First-principles data

r²SCAN gives ScMgCu2Ga2 intermetallic [P-3m1, #164] a reflectivity (450 nm) of 48 %, a reflectivity (550 nm) of 48 %, a reflectivity (633 nm) of 53 % and a reflectivity (650 nm) of 53 %. r2SCAN+rVV10 shifted to the HSE06 gap predicts that cesium potassium lithium bromide (CsKLiBr3) [Cmcm, #63] has a photon energy at which the direct absorption coefficient reaches 1 μm⁻¹ of 5.73 eV, a theoretical absorption onset relative to the band gap of 0.09 eV, a photon energy at which the direct absorption coefficient reaches 10 μm⁻¹ of 6.55 eV, a direct absorption coefficient at 589 nm of 0.00 per μm and a photovoltaic efficiency limit of a 0.5 μm film from direct optical transitions of 0.0 %. the learned potential PET-MAD, at its own relaxed structure and not DFT's predicts that Mo2O5 [C2/c] has a V0 (MLIP-relaxed structure) of 11.44 Å³/atom, a formation energy ΔEf with structures relaxed and evaluated by a machine-learned interatomic potential of -2.082 eV atom⁻¹ and an energy relative to competing phases from a machine-learning potential at its own optimized geometries of 21 meV/atom. r²SCAN predicts that a (100) slab of YbCu4Cd intermetallic [F-43m, #216] (top layer 2 Cu, then Cd) has an electron work function of 4.1 eV. PET-OMat-S (machine-learned potential) predicts that manganese aluminum germanide (Mn2AlGe) [I4mm, #107] (remark: without LO-TO splitting) has a highest-frequency Γ mode without LO–TO splitting of 384 cm^-1. r²SCAN gives VRhPt6 [P4/mmm] a magnetization M of 0.0 μB/atom. Eliashberg theory (on r2SCAN's linear response, with PBEsol's spin-orbit correction) gives hafnium zirconium silicide (Hf2ZrSi2) [Cmmm, #65] (spin-orbit: if heavy) a clean-limit coherence length (r2SCAN, with any SOC correction) of 1932 nm and a product λ⟨ω²⟩ of EPC constant and mean square phonon frequency in r2SCAN, with any SOC correction of 201 meV². r²SCAN predicts that calcium aluminum carbide (CaAl2C2) [P-3m1, #164] has a highest lattice vibrational frequency of 757 cm^-1, an ωLO,max at Γ of 757 cm^-1, a DOS-weighted average phonon frequency ωav of 410 cm^-1, a Debye temp. (from avg. phonon frequency) of 787 K, a largest gap in the phonon spectrum of 0 cm^-1 and a phonon zero-point energy EZP of 76.3 meV/atom.